Calculated properties

Formula; Space group; System; Method; Result
CaTi2O4-type MgCr₂O₄; -; -; r²SCAN+U; "isotropic shear modulus 105 GPa; isotropic Young's modulus 268 GPa; isotropic Poisson's ratio 0.279; elastic constant C11 401 GPa; elastic constant C12 109 GPa; elastic constant C13 71.0 GPa"
rhombohedral Ba₂CoIr; R3m; -; r²SCAN+rVV10; "interband ε2 (0.5 eV) 33; interband ε2 (0.75 eV) 20; interband ε2 (1 eV) 19; interband ε2 (1.25 eV) 17; interband ε2 (1.5 eV) 17; interband ε2 (2 eV) 14"
tetragonal CoIn₂; I4/mcm; -; GGA-PBEsol; lowest optical phonon at the zone centre (negative if imaginary) 43.50 cm⁻¹
monolayer SrFI stacked on monolayer ZrSe₃; -; -; HSE06 with r²SCAN's spin-orbit shift; "computed lower sheet's gap 1.22 eV; computed upper sheet's gap 5.42 eV"
rhombohedral MnAlSi₆₂; R3m; -; r²SCAN; energy of formation 0.04 eV/atom
tetragonal WPt₈; I4/mmm; Pd substituting for Pt (next to 10 Pt and 2 W), 1 in 24; r²SCAN; "lattice constant a 8.379 Å; lattice constant c 3.909 Å; mean distance from the doped site to its 12 nearest neighbours 2.771 Å; change in volume per atom -0.159 %"
hexagonal Y₄ZnN₃; P6₃/mmc; -; r²SCAN; "magnetisation 0.056 T; spin polarisation at Fermi level -28 %"
rhombohedral In₃GaSe₃S; R3m; at 3 GPa; GAM; computed smallest direct gap 0.746 eV
CrMn2B4; Immm; -; r²SCAN; "elongation of the equilibrium shape 1.02; flatness of the equilibrium shape 1.003; mean surface energy of the equilibrium shape 2.31 J/m²; formation energy of a 5 nm particle -0.264 eV per atom"
Ca2TaWN5; Cmc21; -; r²SCAN; "elastic constant (C44) 63.2 GPa; elastic constant (C55) 40.0 GPa; elastic constant (C66) 80.6 GPa"
tetragonal SrBe₈Cd₇Sn₁₆P₃₂(110) surface; P-4; -; r²SCAN; surface energy 0.74 J/m2
cubic Cu₆GaO₈Br; Fm-3m; -; r²SCAN; "energy above hull 0.0 meV/atom; cohesive energy 4.07 eV/atom; density 6.01 g/cm³"